Computed values

Crystal; Symmetry; Case; Functional; Upper-to-lower edge frequency ratio of the lowest phonon band gap (machine-learning potential, 1 if no gap); Vibrational zero-point energy calculated with a machine learning force field [meV/atom]; S_vib (298 K, MLIP) [J/(mol K)]; Harmonic vibrational heat capacity at T = 298 K using a machine-learning force field (MLFF) [J/(mol K)]; Ba-projected average phonon frequency ⟨ω⟩ (ML potential) [1/cm]; 1D u_rms (Ba, 298 K, ML potential) [Å]
Li6BaPd; Cm; element: Ba; PET-MAD, harmonic (on a structure that the potential relaxed and DFT didn't); 1.2; 35.8; 266.4; 182.4; 57; 0.171